Formula; Space group; Theory; Remark; Magnetic moment [μB/formula unit]
lanthanum diarsenide (LaAs₂); P2₁/c; r2SCAN+rVV10; -; 0.00
potassium tetrafluoroberyllate (K₂BeF₄); Pnma; PBEsol; -; 0.00
Fe5Sn; P-3m1; HISS; -; 14.16
Cd2SeS; Pmc21; r2SCAN; -; 0.00
Li5Ni4MnO10; P-1; r2SCAN+U; -; 8.0
PbAgF₆; P1̄; r2SCANh; -; 0.00
Fe₂YLaO₆; P4/mmm; PBE; another spin order may be lower; 5.72
Gd₂OS₂; P2₁/c; r2SCAN; -; 0.00
MgCrN2; P63/mmc; r2SCAN; -; 0.00
GaAgLi₂; F4̄3m; r2SCAN; -; 0.00
GdScS3; Pnma; LDA; in its own antiferromagnetic order; 0.00
Ba₂H₂ICl; P4mm; r2SCAN+rVV10; -; 0.00